DFT results

CaIrSiSr (R3m, no. 160) by r2SCAN+rVV10 → reflection dip wavelength λ_dip 610 nm, reflectance at the dip 41 %